Calculated properties

Compound & Space group & Theory & Vertex-corrected QSGW band gap [eV] & Vertex-corrected QSGW direct band gap [eV] \\
\hline
tetragonal In2Te8Zn5 & I-4m2 & QSGW with the vertex & 1.85 & 1.85 \\